According to HSE06 with PBE spin-orbit shift and PBE potential alignment, Ga3InAs4 on GaAs at +0% strain, anion first (remark: positive if it keeps its carrier in the second material) has a conduction band offset of -0.250 eV.